First-principles data

At the r2SCAN with HSE06 band edges level, Au3Cu on AlAs(001) (remark: this method failed its lab check) shows a φ_Bn of 1.09 eV and a φ_Bp of 0.91 eV.
According to r2SCAN+rVV10 with HSE06 band edges, the Im-3m Na(110)/Pnma BaCO3(100) interface (remark: this method failed a lab check: a barrier's change between two metals on one substrate) has a φ_Bn of 1.30 eV and a φ_Bp of 4.96 eV.
At the r2SCAN+rVV10 with HSE06 band edges level, the P-31c Ti6O(0001)/Immm CsS(010) interface (remark: this method failed a lab check: a barrier's change between two metals on one substrate) shows a φ_Bn of 2.34 eV and a φ_Bp of 0.368 eV.
According to r2SCAN+rVV10 with HSE06 band edges, the Fm-3m Ag(111)/R-3c Cr2O3(0001) interface (remark: this method failed a lab check: a barrier's change between two metals on one substrate) has a φ_Bn of 1.88 eV and a φ_Bp of 2.67 eV.
According to r2SCAN+rVV10 with HSE06 band edges, an Ag(001)/YPO4(100) stack has a φ_Bn of 3.41 eV.
According to r2SCAN meta-GGA, interfacial Al occupying the Ga site at the Pt(311)/GaN(10-10) contact (sheet concentration of 2.02×10¹⁴ atoms/cm²) (remark: an idealized interface; this method failed its lab check on Si and Ge) has an n-type SBH of 1.47 eV and a p-type Schottky barrier height of 0.89 eV.
At the r2SCAN+rVV10 with HSE06 band edges level, the Pnnm CrB4(100)/Pnnm RuSb2(010) interface (remark: this method failed a lab check: a barrier's change between two metals on one substrate) shows a φ_Bn of -0.08 eV and a φ_Bp of 0.60 eV.
According to r2SCAN+rVV10 with HSE06 band edges, P4/mmm FePt(001) on Pm-3m KMgF3(100) (remark: this method failed a lab check: a barrier's change between two metals on one substrate) has a φ_Bn of 2.92 eV and a φ_Bp of 6.88 eV.
According to r2SCAN+rVV10 with HSE06 band edges, the Fm-3m CoSi2(110)/P4/nmm PrOBr(001) interface (remark: this method failed a lab check: a barrier's change between two metals on one substrate; 4f levels left out) has a φ_Bn of 2.24 eV and a φ_Bp of 3.14 eV.
According to r2SCAN with HSE06 band edges, Re on O-terminated diamond(001) (remark: this method failed its lab check) has a φ_Bn of 3.43 eV and a φ_Bp of 1.87 eV.
According to r2SCAN+rVV10 with HSE06 band edges, the Fm-3m Au(111)/R-3m RbLaO2(10-14) interface, fit 2 (remark: this method failed a lab check: a barrier's change between two metals on one substrate) has a φ_Bn of 3.06 eV and a φ_Bp of 1.69 eV.
At the r2SCAN meta-GGA level, TiSi(111)/Si(001) junction with Y replacing Ti at the interface (sheet concentration of 1.12×10¹⁴ atoms/cm²) (remark: an idealized interface; this method failed its lab check) shows an n-type SBH of 0.39 eV and a p-type Schottky barrier height of 0.39 eV.
According to r2SCAN with HSE06 band edges, NiSi2 on Si(001), with O segregated at the interface (remark: this method failed its lab check) has a φ_Bn of 0.30 eV and a φ_Bp of 0.82 eV.
At the r2SCAN with HSE06 band edges level, Hf2Si on AlN(000-1) (remark: this method failed its lab check) shows a φ_Bn of 1.88 eV and a φ_Bp of 3.73 eV.
At the r2SCAN+rVV10 with HSE06 band edges level, a Pd(001)/ScPO4(100) stack shows a φ_Bn of 2.67 eV.
At the r2SCAN+rVV10 with HSE06 band edges level, the P-3m1 HfTe2(0001)/F-43m AlAs(111)A interface, fit 2 (remark: this method failed a lab check: a barrier's change between two metals on one substrate) shows a φ_Bn of 1.74 eV and a φ_Bp of 0.242 eV.
At the r2SCAN with HSE06 band edges level, ScSn2 on BP(001) (remark: this method failed its lab check) shows a φ_Bn of 1.03 eV and a φ_Bp of 0.92 eV.
At the r2SCAN with HSE06 band edges level, Mo2B on Ge(001) (remark: this method failed its lab check) shows a φ_Bn of 0.59 eV and a φ_Bp of 0.06 eV.
At the r2SCAN with HSE06 band edges level, Ir on ZnS(110) (remark: this method failed a lab check: a barrier's change between two contacts on one III–V crystal; this method failed a lab check: a barrier's change between two nitrides or other such compounds on Si or Ge) shows a φ_Bn of 1.29 eV and a φ_Bp of 2.07 eV.
According to r2SCAN with HSE06 band edges, Ba on diamond(001) (remark: this method failed its lab check) has a φ_Bn of 4.16 eV and a φ_Bp of 1.14 eV.
At the r2SCAN+rVV10 with HSE06 band edges level, a CoAl(110)/polar orthorhombic hafnia-structured ZrO2(100) stack shows a φ_Bn of 1.63 eV.
According to r2SCAN with HSE06 band edges, VPt on AlN(10-10) (remark: this method failed its lab check) has a φ_Bn of 2.84 eV and a φ_Bp of 2.77 eV.
At the r2SCAN+rVV10 with HSE06 band edges level, the P63/mmc Ta2AlC(0001)/P42/mmc PtS(101) interface (remark: this method failed a lab check: a barrier's change between two metals on one substrate) shows a φ_Bn of 0.87 eV and a φ_Bp of 0.70 eV.
According to r2SCAN with HSE06 band edges, C49-TiSi2 on Si(111), with Se segregated at the interface (remark: this method failed its lab check) has a φ_Bn of 0.44 eV and a φ_Bp of 0.68 eV.
At the r2SCAN+rVV10 with HSE06 band edges level, the P6/mmm YSi2(10-11)/4H SiC(11-20) interface (remark: this method failed a lab check: a barrier's change between two metals on one substrate) shows a φ_Bn of 1.50 eV and a φ_Bp of 1.65 eV.
At the r2SCAN with HSE06 band edges level, Lu5Si3 on SiGe(001) shows a φ_Bn of 0.217 eV and a φ_Bp of 0.817 eV.
According to r2SCAN with HSE06 band edges, Ta3Sb on diamond(001) (remark: this method failed its lab check) has a φ_Bn of 3.78 eV and a φ_Bp of 1.51 eV.
At the r2SCAN with HSE06 band edges level, TiSi on SiGe(110) shows a φ_Bn of 0.63 eV and a φ_Bp of 0.40 eV.
According to r2SCAN+rVV10 with HSE06 band edges, P4/nmm ZrSiSe(001) on P-3m1 HfS2(0001) (remark: this method failed a lab check: a barrier's change between two metals on one substrate) has a φ_Bn of 0.30 eV and a φ_Bp of 1.54 eV.
At the r2SCAN+rVV10 with HSE06 band edges level, P-6m2 LiPd(10-10) on Fm-3m CaS(100) (remark: this method failed a lab check: a barrier's change between two metals on one substrate) shows a φ_Bn of 0.918 eV and a φ_Bp of 2.48 eV.
At the r2SCAN+rVV10 with HSE06 band edges level, ML ZrSe2 on a NbS2 electrode (remark: this method failed a lab check: a barrier's change between two contacts, against spectra) shows a φ_Bn of 1.03 eV and a φ_Bp of 0.0142 eV.
At the r2SCAN+rVV10 with HSE06 band edges level, the Fm-3m TbAs(100)/P4/nmm ThOS(001) interface (remark: this method failed a lab check: a barrier's change between two metals on one substrate; 4f levels left out) shows a φ_Bn of 0.04 eV and a φ_Bp of 1.81 eV.